First-principles data

Q: What does r2SCAN meta-GGA give for O12Rb2Te3U (R-3m, rhombohedral)?
A: The N(EF) is 0.090 per eV per atom.

Q: What does r2SCAN meta-GGA give for Al2Pt2Rh (Cmmm, orthorhombic)?
A: The mean atomic volume is 14.5 A^3/atom.